crystal; space group; experimental value; theory; ΔEf [eV per atom]
forsterite (dimagnesium silicate); Pnma; formation enthalpy = -519.8 kcal/mol (forsterite); r2SCAN; -3.1